r2SCAN with HSE06 band edges run on β-La2WO6 [P212121], W on La's site, site 4a at 0.07 0.08 0.92 (remark: further charges may be stable) finished: unpaired electrons (charge +3) = 0.00, unpaired electrons (charge +1) = 2, unpaired electrons (charge 0) = 1, unpaired electrons (charge -2) = 1, unpaired electrons (charge -3) = 0.00
r2SCAN meta-GGA run on ordered Pt2Ga0.5Al0.5 [Cmcm] finished: reflectance (450 nm) = 56 %, reflectance (550 nm) = 57 %, reflectance (633 nm) = 56 %, reflectance (650 nm) = 56 %
r2SCAN meta-GGA run on RbLi6SbO6 [R-3m] finished: bulk over shear modulus = 1.56, longitudinal sound speed = 6.71 km/s, transverse sound speed = 3.94 km/s, mean sound speed = 4.37 km/s, Debye temperature = 600 K, minimum lattice thermal conductivity = 1.7 W/(m K)
DFT-LDA run on C1 Cd1 Sc1 Y2 [P4/mmm] finished: calculated band gap = 0.00 eV
r2SCAN meta-GGA run on Cu1 Hf1 Mn1 Se4 [Imma] finished: shear modulus = 25 GPa, Young's modulus = 66 GPa
r2SCAN+rVV10 run on Te2 Y5 Zn2 [Cmcm] finished: net magnetic moment = 0.08 μB/atom
r2SCAN meta-GGA run on Ag1 In1 Mn2 S4 [I-42m], evaluated at temperature T = 300 K finished: lattice thermal conductivity (a) = 2.4 W/(m K), lattice thermal conductivity (b) = 2.4 W/(m K), lattice thermal conductivity (c) = 2.2 W/(m K)
r2SCAN meta-GGA run on Al1 O4 V1 [C2/m] finished: elastic constant (C11) = 318 GPa, elastic constant (C12) = 146 GPa, elastic constant (C13) = 103 GPa, elastic constant (C22) = 398 GPa, elastic constant (C23) = 100 GPa, elastic constant (C33) = 226 GPa
r2SCAN+rVV10 run on Ge1 La4 Sb1 Te2 [P2/m] finished: reflectance (450 nm) = 33 %, reflectance (550 nm) = 33 %, reflectance (633 nm) = 30 %, reflectance (650 nm) = 30 %
r2SCAN meta-GGA run on CuSn2 [Pnma] finished: interband ε2 (3 eV) = 11, interband ε2 (5 eV) = 4.1
r2SCAN meta-GGA run on In1 Lu1 O3 [P63cm], evaluated at temperature T = 600 K finished: lattice thermal conductivity within one 100 nm grain (a) = 3.0 W/(m K), lattice thermal conductivity within one 100 nm grain (b) = 3.0 W/(m K), lattice thermal conductivity within one 100 nm grain (c) = 3.3 W/(m K)
r2SCAN meta-GGA run on Ca2 O6 Sb1 Sr1 [P1] finished: bulk modulus = 102 GPa
r2SCAN meta-GGA run on Al2 Cu2 Zr1 [I4/mmm] finished: states at the Fermi level per eV per atom of its element (Zr 4d) = 1.37, states at the Fermi level per eV per atom of its element (Cu 3d) = 0.14, states at the Fermi level per eV per atom of its element (Al 3p) = 0.23
r2SCAN+rVV10 shifted to the HSE06 gap run on La1 Rb2 Te4 Y1 [P2/m] finished: calculated onset above band gap = 0.60 eV, onset of direct absorption at 10 per μm = 2.86 eV, direct absorption at 589 nm = 0.00 per μm, efficiency of an ideal solar cell 0.5 μm thick by direct absorption = 7.3 %
r2SCAN meta-GGA run on Cd4 K1 O12 V3 [Cc] finished: elastic constant (C11) = 144 GPa, elastic constant (C12) = 58.8 GPa, elastic constant (C13) = 73.8 GPa, elastic constant (C22) = 149 GPa, elastic constant (C23) = 67.4 GPa, elastic constant (C33) = 142 GPa
r2SCAN shifted to the HSE06 gap run on IrP3O9 [Cc] finished: refractive index at 589 nm (along b) = 1.72, refractive index at 589 nm (at 51° from a) = 1.73, refractive index at 589 nm (at 14° from c) = 1.77
SevenNet-l3i5 (machine-learned potential) run on RbMg4Bi3 [P4/mmm] finished: shear modulus (Hill average) = 5.41 GPa, Young's modulus (Hill average) = 14.70 GPa, elastic constant C11 = 28.80 GPa, elastic constant C12 = 9.82 GPa, elastic constant C13 = 13.51 GPa, elastic constant C33 = 26.44 GPa
BEEF-vdW run on Cu3Au-type CrPt3, ε_biax = +3% in the (110) plane finished: density of states within about 0.2 eV of the Fermi level = 1.275 states/eV per atom, mean Fermi velocity = 3.035 10⁵ m/s, spin polarisation near the Fermi level = 55.17 %, largest spin moment on one atom = 2.858 μB; vs experiment: unstrained CrPt3 (Pm-3m): ordered moment = 2.22 μB (for Cr, 300 K, ordered alloy)
r2SCAN+rVV10 run on SrBiVO5 [P-1] finished: formation energy = -2.57 eV/atom
r2SCAN meta-GGA run on Al1 Ga1 S3 [Cc], ε = +1.5% along [001], all other strain components zero finished: lowest optical phonon at the zone centre (negative if imaginary) = 83.34 cm⁻¹, mean electronic relative permittivity = 4.913, long-wavelength refractive index (mean over directions) = 2.217
Meep, on r2SCAN run on Pr1 Sb1 Te1 [P4/nmm] finished: wire-grid extinction ratio at 365 nm = 29.7 dB, wire-grid transmittance at 365 nm = 65 %
r2SCAN meta-GGA run on Y3MnAlS7 [P63] finished: field gradient Vzz (Y) = -5.52 ×10²¹ V/m², field gradient's asymmetry (Y) = 0.10, field gradient Vzz (Mn) = -0.141 ×10²¹ V/m², field gradient's asymmetry (Mn) = 0.00, quadrupole coupling size (Mn) = 1.13 MHz, highest NQR line (Mn) = 0.338 MHz
r2SCAN+rVV10 run on LiZn(111)/MgS(100) interface (remark: this method failed a lab check: work of separation) finished: work of separation = 0.59 J/m²
r2SCAN with HSE06 band edges run on Be1 Mg1 Se2 [I-42d], Li at the Be position (remark: further charges may be stable) finished: zero phonon line (electron capture at charge 0) = 2.84 eV, relaxation energy (electron capture at charge 0) = 0.49 eV, mean phonon energy (electron capture at charge 0) = 38 meV, lower bound on the Huang Rhys factor (electron capture at charge 0) = 12.9, classical barrier to nonradiative capture (electron capture at charge 0) = 2.80 eV, emission peak if radiative (electron capture at charge 0) = 2.35 eV